Task: estimate the DFT (r2SCAN) result for Sc₄Zn₃Ge in R3̄m, No. 166.
Answer: volume-normalized absorption cross section of a small nanosphere in water (400–700 nm) 15 μm²/μm³ and volume-normalized absorption cross section of a small nanosphere in water (700–1350 nm) 4.4 μm²/μm³

Q: What does derived from HSE06, and from the study of self-trapping (r2SCAN+rVV10, with the carrier's self-interaction removed), with any spin-orbit correction give for NaH₈BC₄O₄ in C2/c, No. 15?
A: The calculated band gap (including any spin-orbit correction) minus the self-trapped hole level depth is 4.76 eV.

Q: What does r2SCAN+rVV10 give for GeAs2-type silicon diphosphide (at a temperature of 300 K)?
A: The κ-weighted median phonon group velocity for transport along the least conductive direction is 1.3 km/s and the median relaxation time τ of the heat carriers in the most thermally resistive direction is 45 ps.

Task: estimate the DFT (r2SCAN) result for Y₅Ga₃ in P4/ncc, No. 130.
Answer: plasma frequency 1.65 eV, square root of the mean-square Fermi velocity 1.95 ×10⁵ m/s, ρ0λ product 38.6 ×10⁻¹⁶ Ω m², ħω_p,min 1.47 eV, Drude plasma energy (maximum over directions) 1.74 eV and product of resistivity and electron mean free path along the most favourable axis 35.4 ×10⁻¹⁶ Ω m²

Task: estimate the r2SCAN+rVV10 with HSE06 band edges result for a Zr substitutional on In (ZrIn) in indium(III) bromide in R3̄, No. 148.
Answer: no-phonon line energy for hole trapping by the defect in charge state 0 2.97 eV, E_rel (h⁺ capture at q = 0) 0.48 eV, average phonon energy for hole capture in charge state 0 19 meV, Huang–Rhys factor (lower bound) for hole capture in the 0 charge state 25.0, classical hole capture barrier (q = 0) 3.17 eV and emission peak energy for radiative hole capture in charge state 0 2.48 eV

Task: estimate the BEEF-vdW result for Hf₂CuAl in Pmmm, No. 47 (remark: without LO-TO splitting).
Answer: maximum zone-center phonon frequency (no LO-TO splitting) 305 cm^-1

Q: What does optB88-vdW give for ZrWS₃Te in P3m1, No. 156?
A: The electronic density of states near the Fermi level (within about 0.2 eV) is 0.493 states/eV per atom, the Voigt–Reuss–Hill shear modulus is 19.71 GPa, the polycrystalline Young's modulus (Hill) is 50.71 GPa, the elastic modulus C11 is 105.9 GPa, the elastic modulus C12 is 32.33 GPa and the elastic modulus C13 is 15.89 GPa.

Q: What does r2SCAN+rVV10 give for Rb₄La₃YS₈ in R3̄m, No. 166 (at a temperature of 600 K)?
A: The third-order anharmonic force in classically sampled thermal configurations as a percent of the harmonic force is 27 and the percentage share of four-phonon interactions in the scattering of heat-conducting phonons is 13.